Calculated properties

Compound  Symmetry  Functional  Remark  Band gap pressure coefficient [meV/GPa]  Calculated bandgap volume deformation potential α<sub>V</sub> [eV]  Bulk modulus [GPa]
AgTbSe<sub>2</sub>  I4<sub>1</sub>md, tetragonal  r2SCAN meta-GGA  4f levels left out  4.0  -0.21  52.2